First-principles data

* Sc2Ge2Se3S2 in P-3m1: HSE06 hybrid DFT (remark: doubtful: it includes the strain energy of another functional's geometry) excess enthalpy over a mechanical mixture of P-3m1 Sc2Ge2Se5 and P-3m1 Sc2Ge2S5 18.46 meV atom⁻¹